[PET-OMAD-S (machine-learned potential)] K2IF (P4/mmm): unit-cell volume = 136.8 Å³, number of formula units Z = 1
[SevenNet-0 (machine-learned potential)] MnFePtCo5 (Pmmm, no. 47): unit-cell volume (8 atoms) = 92.75 Å³